formula; space group; method; result
LaY2Au6; Immm; r2SCAN; "number of 5d electrons per lanthanum atom in filled states 2.2; mean energy of the filled lanthanum 5d states measured from the Fermi level -2.79 eV; number of 4f electrons per lanthanum atom in filled states 0.2; mean energy of the filled lanthanum 4f states measured from the Fermi level -2.44 eV; number of 4d electrons per yttrium atom in filled states 2.1; mean energy of the filled yttrium 4d states measured from the Fermi level -2.89 eV"
Ba2MnIr3O12; R-3m; r2SCAN; "number of 2p electrons per oxygen atom in filled states 4.9; mean energy of the filled oxygen 2p states measured from the Fermi level -3.71 eV"
Ba2AtBrF2; P4mm; r2SCAN+rVV10; "number of 5p electrons per barium atom in filled states 6.0; band center ε_5p − E_VBM of occupied Ba states -11.36 eV; number of 6p electrons per astatine atom in filled states 5.7; band center ε_6p − E_VBM of occupied At states -0.74 eV; number of 4p electrons per bromine atom in filled states 5.8; band center ε_4p − E_VBM of occupied Br states -1.48 eV"
C20H20AgF6N4P; I-4; r2SCAN+rVV10; "number of 2p electrons per nitrogen atom in filled states 3.6; band center ε_2p − E_VBM of occupied N states -4.91 eV; number of 1s electrons per hydrogen atom in filled states 0.7; band center ε_1s − E_VBM of occupied H states -6.61 eV; number of 2p electrons per fluorine atom in filled states 5.6; band center ε_2p − E_VBM of occupied F states -5.37 eV"
Sr6Ir2In; Immm; r2SCAN; "number of 5d electrons per iridium atom in filled states 8.7; mean energy of the filled iridium 5d states measured from the Fermi level -1.86 eV; number of 5s electrons per indium atom in filled states 1.7; mean energy of the filled indium 5s states measured from the Fermi level -4.98 eV; number of 5p electrons per indium atom in filled states 3.4; mean energy of the filled indium 5p states measured from the Fermi level -0.84 eV"
RbH3; R3m; r2SCAN; "number of 4p electrons per rubidium atom in filled states 6.0; band center ε_4p − E_VBM of occupied Rb states -10.68 eV; number of 1s electrons per hydrogen atom in filled states 1.2; band center ε_1s − E_VBM of occupied H states -3.66 eV"
Rb2PmSmTe4; P2/m; r2SCAN+rVV10; "number of 5p electrons per tellurium atom in filled states 4.8; band center ε_5p − E_VBM of occupied Te states -1.56 eV"
Co3RuGa4; Pmmm; r2SCAN; "number of 3d electrons per cobalt atom in filled states 8.0; mean energy of the filled cobalt 3d states measured from the Fermi level -1.76 eV; number of 4d electrons per ruthenium atom in filled states 7.6; mean energy of the filled ruthenium 4d states measured from the Fermi level -2.49 eV; number of 4s electrons per gallium atom in filled states 1.0; mean energy of the filled gallium 4s states measured from the Fermi level -7.73 eV"
FrPuO4; P4/mmm; r2SCAN+U; "number of 6d electrons per plutonium atom in filled states 1.6; band center ε_6d − E_VBM of occupied Pu states -3.50 eV; number of 5f electrons per plutonium atom in filled states 4.7; band center ε_5f − E_VBM of occupied Pu states -2.09 eV; number of 2p electrons per oxygen atom in filled states 4.4; band center ε_2p − E_VBM of occupied O states -2.35 eV"
Sr2Pt4Sn3As; P-4m2; r2SCAN; "number of 5d electrons per platinum atom in filled states 9.1; mean energy of the filled platinum 5d states measured from the Fermi level -3.49 eV; number of 5s electrons per tin atom in filled states 1.5; mean energy of the filled tin 5s states measured from the Fermi level -7.84 eV; number of 5p electrons per tin atom in filled states 2.9; mean energy of the filled tin 5p states measured from the Fermi level -3.41 eV"
C16 Zr2Fe; -; r2SCAN; "number of 4d electrons per zirconium atom in filled states 3.2; mean energy of the filled zirconium 4d states measured from the Fermi level -1.47 eV; number of 3d electrons per iron atom in filled states 6.8; mean energy of the filled iron 3d states measured from the Fermi level -2.33 eV"
La2Pd4Ga3Bi; P-4m2; r2SCAN; "number of 4s electrons per gallium atom in filled states 1.2; mean energy of the filled gallium 4s states measured from the Fermi level -6.49 eV; number of 4p electrons per gallium atom in filled states 2.1; mean energy of the filled gallium 4p states measured from the Fermi level -2.70 eV; number of 6s electrons per bismuth atom in filled states 1.6; mean energy of the filled bismuth 6s states measured from the Fermi level -11.45 eV"
C6H5NS4; P2_1/c; r2SCAN+rVV10; "number of 3p electrons per sulfur atom in filled states 3.9; band center ε_3p − E_VBM of occupied S states -3.28 eV"
NaGaGeTe3; Cmcm; r2SCAN+rVV10; "number of 5s electrons per tellurium atom in filled states 1.8; mean energy of the filled tellurium 5s states measured from the Fermi level -11.20 eV; number of 5p electrons per tellurium atom in filled states 4.4; mean energy of the filled tellurium 5p states measured from the Fermi level -2.74 eV"
LiSrRuF6; P312; r2SCAN; "number of 4d electrons per ruthenium atom in filled states 6.0; band center ε_4d − E_VBM of occupied Ru states -2.36 eV; number of 2p electrons per fluorine atom in filled states 5.7; band center ε_2p − E_VBM of occupied F states -5.32 eV"
Fe12CoGe3; Pm-3m; r2SCAN; "number of 3d electrons per iron atom in filled states 6.8; mean energy of the filled iron 3d states measured from the Fermi level -2.73 eV; number of 3d electrons per cobalt atom in filled states 7.7; mean energy of the filled cobalt 3d states measured from the Fermi level -3.32 eV; number of 4s electrons per germanium atom in filled states 1.5; mean energy of the filled germanium 4s states measured from the Fermi level -10.16 eV"
La2Cu3AgGa4; P-4m2; r2SCAN; "number of 5d electrons per lanthanum atom in filled states 2.2; mean energy of the filled lanthanum 5d states measured from the Fermi level -2.23 eV; number of 4f electrons per lanthanum atom in filled states 0.1; mean energy of the filled lanthanum 4f states measured from the Fermi level -1.65 eV; number of 3d electrons per copper atom in filled states 9.7; mean energy of the filled copper 3d states measured from the Fermi level -3.18 eV"
Rb2PuCl6; Cmc21; r2SCAN+U; "number of 4p electrons per rubidium atom in filled states 6.0; band center ε_4p − E_VBM of occupied Rb states -9.02 eV; number of 6d electrons per plutonium atom in filled states 2.3; number of 5f electrons per plutonium atom in filled states 4.8; band center ε_5f − E_VBM of occupied Pu states -1.52 eV; number of 3p electrons per chlorine atom in filled states 5.4"
Y5Ge3; P6_3/mcm; r2SCAN; "number of 4d electrons per yttrium atom in filled states 2.0; mean energy of the filled yttrium 4d states measured from the Fermi level -1.88 eV; number of 4s electrons per germanium atom in filled states 1.4; mean energy of the filled germanium 4s states measured from the Fermi level -8.41 eV; number of 4p electrons per germanium atom in filled states 3.2; mean energy of the filled germanium 4p states measured from the Fermi level -2.19 eV"
Pd6InGe; P4/mmm; r2SCAN; "number of 4s electrons per germanium atom in filled states 1.5; mean energy of the filled germanium 4s states measured from the Fermi level -8.36 eV; number of 4p electrons per germanium atom in filled states 2.4; mean energy of the filled germanium 4p states measured from the Fermi level -4.34 eV"
Rb6ZnO4; P6_3mc; r2SCAN; "number of 4p electrons per rubidium atom in filled states 6.0; band center ε_4p − E_VBM of occupied Rb states -11.02 eV; number of 3d electrons per zinc atom in filled states 10; band center ε_3d − E_VBM of occupied Zn states -4.40 eV; number of 2p electrons per oxygen atom in filled states 5.4; band center ε_2p − E_VBM of occupied O states -0.65 eV"
BaIn2Sn8; C2/m; r2SCAN; "number of 5s electrons per tin atom in filled states 1.6; mean energy of the filled tin 5s states measured from the Fermi level -6.96 eV; number of 5p electrons per tin atom in filled states 2.6; mean energy of the filled tin 5p states measured from the Fermi level -3.11 eV"
Fe2SeS3; Pm; r2SCAN; "number of 3d electrons per iron atom in filled states 6.9; band center ε_3d − E_VBM of occupied Fe states -1.49 eV; number of 4p electrons per selenium atom in filled states 4.2; band center ε_4p − E_VBM of occupied Se states -4.49 eV; number of 3p electrons per sulfur atom in filled states 4.3; band center ε_3p − E_VBM of occupied S states -4.65 eV"
Ag4ZnSn; P4/mmm; r2SCAN; "number of 5p electrons per tin atom in filled states 2.9; mean energy of the filled tin 5p states measured from the Fermi level -3.59 eV"